Bi2GeO5 (110) deposited on LaAsTe (100) was studied in r2SCAN+rVV10 with HSE06 band edges, where its valence-band edge of Bi2GeO5 above that of LaAsTe equals -2.86 eV.

MoO3 (100) deposited on hexagonal GaN (11-20) was studied in r2SCAN+rVV10 with HSE06 band edges, where its valence-band edge of MoO3 above that of GaN equals -1.85 eV and its conduction-band edge of MoO3 above that of GaN equals -1.84 eV.